Calculations on WN [P63mc] with vdW-DF-cx yield a cell volume V (Z = 2) of 46.57 Å³.
Calculations on Cs2CuSbCl6 [Fm-3m] with HSEsol yield a cell volume V (40 atoms) of 1094 Å³.
Calculations on LiAlW2N4 [Pnnm] with DFT (r2SCAN) yield a cell volume V (Z = 2) of 145.0 Å³.
With r2SCAN+rVV10, we obtain for NaLiGe2Cl6 [R3] a cell volume V (hexagonal axes) of 784.8 Å³ and a number of formula units Z of 3.